cubic AgBiLi₂ [F4̄3m, #216] by r²SCAN => volume of the unit cell 313.8 Å³, number of formula units Z 4